Calculated properties

- rhombohedral La1 Mg9 Sr2 (R-3m, #166): DFT (r2SCAN) unscreened plasma frequency 3.37 eV, rms electron group velocity at EF 4.21 ×10⁵ m/s, electrical resistivity times electron MFP 19.9 ×10⁻¹⁶ Ω m², smallest intraband plasma frequency 3.27 eV, plasma frequency along the direction where it is highest 3.56 eV, ρ × λ (best axis) 17.4 ×10⁻¹⁶ Ω m²
- cubic Cr1 Cu4 Sn1 (F-43m, #216): DFT (r2SCAN) spontaneous magnetization 0.56 T, spin polarisation at the Fermi level 74 %
- cubic Pd1 Ti6 Zn1 (Pm-3, #200): DFT (r2SCAN) asymmetry parameter of the electric field gradient at Zn 0.00, modulus of the zinc nuclear quadrupole coupling e²Qq/h 0.172 MHz, highest NQR transition frequency for Zn 0.052 MHz
- Ca2AlTaO6 (R-3): DFT (LDA) (remark: doubtful: it includes the strain energy of another functional's geometry) formation energy from the elements -3.45 eV atom⁻¹
- Pm-3m FeRh(100) on C2/m Ni3Sn4(001): r2SCAN+rVV10 interfacial work of separation 4.09 J/m2, shortest distance across the interface 2.62 Å, contact potential difference Φ(FeRh) − Φ(Ni3Sn4) -0.09 eV
- triclinic Nb1 Ni1 Ru1 W1 (P-1, #2): hybrid DFT (HSE06) (remark: doubtful: the average over energy may be far from the value at the Fermi level itself, and can even change the other way) density of states within about 0.4 eV of the Fermi energy 0.577 states/eV per atom
- HfTiSi2S8 (I-4m2), -2.25% uniaxial strain along [100]: PET-MAD-S 1.6 (machine-learned potential) E_strain 3.578 meV atom⁻¹, applied uniaxial stress (σ > 0 for tension) -2.595 GPa
- tetragonal As4 Be1 Ge1 Hg1 Si1 (I-4, #82), (1,1) superlattice: MACE-MPA-0 (machine-learned potential) G_VRH 28.15 GPa, E_VRH 74.03 GPa, C11 92.87 GPa, C12 53.20 GPa, C13 53.49 GPa, C33 94.23 GPa